Calculations on Zr6CN3 (R3) with Meep, on r²SCAN yield a WGP ER (λ = 248 nm) of 38.8 dB and a WGP transmittance at 248 nm of 43 %.